Task: estimate the r2SCAN result for Sc2InSb [No. 119] (remark: metallic, and in good metals electrons carry most of the heat).
Answer: bulk over shear modulus 1.75, longitudinal sound speed 4.69 km/s, transverse sound speed 2.67 km/s, mean sound speed 2.97 km/s, Debye temperature 312 K and minimum lattice thermal conductivity 0.69 W/(m K)

Q: What does r2SCAN+rVV10 give for CrPTeS3 [No. 12] (at T = 300 K)?
A: The lattice thermal conductivity is 5.1 W/(m K), the isotopically pure lattice thermal conductivity is 5.2 W/(m K), the lattice thermal conductivity in 100 nm grains is 2.8 W/(m K), the lattice thermal diffusivity is 3.3 mm²/s, the isochoric heat capacity is 1.55 MJ/(m³ K) and the heat capacity weighted anharmonic linewidth percent of frequency is 0.91.